Computed values

compound  symmetry  system  method  remark  result
rhombohedral ZnSnN2  R-3m  -  DFT-HSE06  -  volume 11.2 Å³ per atom
rhombohedral Mg3Zn2Se2Te3  R3m  (10-10) in-plane biaxial strain of +1%  DFT-PBEsol  -  lowest optical phonon at the zone centre (negative if imaginary) 26.06 cm⁻¹
cubic TiRuIrIn  F-43m  electron transport  HSE06 + spin-orbit coupling  -  Seebeck coefficient at 900 K (doping 1e+18 per cm³) 60 μV/K; Seebeck coefficient at 900 K (doping 1e+19 per cm³) 38 μV/K; Seebeck coefficient at 900 K (doping 1e+20 per cm³) -167 μV/K; Seebeck coefficient at 900 K (doping 1e+21 per cm³) -182 μV/K
rhombohedral KZn2Cd2As3  R-3m  -  SevenNet-l3i5 (machine-learned potential)  -  shear modulus (Hill average) 13.95 GPa; Young's modulus (Hill average) 36.75 GPa; elastic constant C11 65.58 GPa; elastic constant C12 34.84 GPa; elastic constant C13 18.15 GPa; elastic constant C33 42.29 GPa
triclinic CuAm2(SO4)2(TeO3)2  P-1  -  r2SCAN+U  -  field gradient Vzz (Cu) -17.9 ×10²¹ V/m²; field gradient's asymmetry (Cu) 0.24; quadrupole coupling size (Cu) 95.3 MHz; highest NQR line (Cu) 48.1 MHz; field gradient Vzz (Te) -48.2 ×10²¹ V/m²; field gradient's asymmetry (Te) 0.16
Li3SbO4  P2/c  Sb on Li's site, site 2e at 0 0.07 0.25  r2SCAN with HSE06 band edges  further charges may be stable  zero phonon line (hole capture at charge +3) 2.69 eV; relaxation energy (hole capture at charge +3) 1.55 eV; mean phonon energy (hole capture at charge +3) 66 meV; lower bound on the Huang Rhys factor (hole capture at charge +3) 23.6; classical barrier to nonradiative capture (hole capture at charge +3) 0.21 eV; emission peak if radiative (hole capture at charge +3) 1.14 eV
monoclinic BaSbP  P21/m  -  r2SCAN+rVV10  -  plasma frequency 3.43 eV; rms Fermi velocity 6.97 ×10⁵ m/s; resistivity times mean free path 34.0 ×10⁻¹⁶ Ω m²; lowest plasma frequency 0.70 eV; highest plasma frequency 5.01 eV; resistivity times mean free path along best axis 19.4 ×10⁻¹⁶ Ω m²
tetragonal Cd4BeTe5  I-4  -  r2SCAN+rVV10  -  elastic constant (C16) 6.2 GPa
ZrNi on ZnO(10-10)  -  -  DFT-r2SCAN  -  interface energy -2.00 J/m²
Si0.6875Ge0.28125Sn0.03125/Ge on Ge(001)  -  -  HSE06 + spin-orbit coupling  -  electron barrier from the first layer into the second 0.467 eV; hole barrier from the first layer into the second -0.372 eV; computed first layer's gap 0.620 eV; computed second layer's gap 0.716 eV
CsNdCdTe3  Cmcm  at 300 K  r2SCAN+rVV10  -  lattice thermal conductivity 0.91 W/(m K); isotopically pure lattice thermal conductivity 0.92 W/(m K); lattice thermal conductivity in 100 nm grains 0.74 W/(m K); lattice thermal diffusivity 0.86 mm²/s; isochoric heat capacity 1.06 MJ/(m³ K); heat capacity weighted anharmonic linewidth percent of frequency 2.5
monoclinic C15H22O2  P21  -  r2SCAN+rVV10  -  electrons per atom (filled shells, C 2p) 2.9; band centre from the valence band top (filled shells, C 2p) -4.59 eV; electrons per atom (filled shells, H 1s) 0.7; band centre from the valence band top (filled shells, H 1s) -4.80 eV; electrons per atom (filled shells, O 2p) 4.6; band centre from the valence band top (filled shells, O 2p) -3.37 eV
orthorhombic ErScS3  Pnma  -  r2SCAN shifted to the HSE06 gap  -  refractive index at long wavelengths 2.60; electronic permittivity 6.74; refractive index at 589 nm 2.78; birefringence at long wavelengths 0.065; birefringence at 589 nm 0.082; Abbe number 10
rhombohedral AgBiSe2  -  -  DFT-r2SCAN  -  mean electron effective mass 0.19 electron masses
a-(SiO2)0.802(La2O3)0.12(Al2O3)0.078  -  -  r2SCAN+rVV10  a learned potential made the glass  harmonic heat capacity (500 K) 0.723 J/(g K); harmonic heat capacity (600 K) 0.765 J/(g K)
LiLa2SbO6  P21/c  (010) surface, ending in O over O and La, from the bulk band edges  DFT-HSE06  -  surface ionization energy 7.26 eV
BaFeF4  Cmc21  -  DFT-PBEsol  -  formation energy -2.86 eV per atom
hexagonal Y2MgRu3  P63/mmc  99Ru Mössbauer resonance  DFT-r2SCAN  -  isomer shift against Ru metal (Ru) 0.04 mm/s; quadrupole coupling (Ru) 0.25 mm/s; field gradient Vzz (Ru) 3.17 ×10²¹ V/m²; field gradient's asymmetry (Ru) 0.99
monoclinic K2Pu2VS6  C2/m  -  r2SCAN+rVV10  -  states at the Fermi level 0.29 per eV per atom
orthorhombic SrGaO(BO3)  Pbam  V_O center, most favourable growth environment for this defect, position 8i, (x, y, z) = (0.01, 0.23, 0.3)  r2SCAN with HSE06 band edges  further charges may be stable; By its imaginary polar vibration the perfect crystal would distort at 0 K, and these numbers are for the undistorted form  formation energy with Fermi level in mid gap 0.80 eV
Cs8At3Cl4  C2/m  -  r2SCAN+rVV10  -  magnetisation 0.014 T; spin polarisation at Fermi level 40 %
cubic Y12MgNi6  Im-3  -  DFT-r2SCAN  -  volume 24.6 Å³ per atom
orthorhombic Ca2MgS3  Immm  -  r2SCAN + spin-orbit coupling  -  valence split off energy 0.089 eV; valence spin splitting 0.00 meV; valence spin splitting coefficient α 0.00 eV Å; conduction spin splitting 0.00 meV; conduction spin splitting coefficient α 0.00 eV Å
hexagonal MnNiGa  P63/mmc  -  PET-OMat-S (machine-learned potential)  -  lowest optical phonon at the zone centre (negative if imaginary) 59.18 cm⁻¹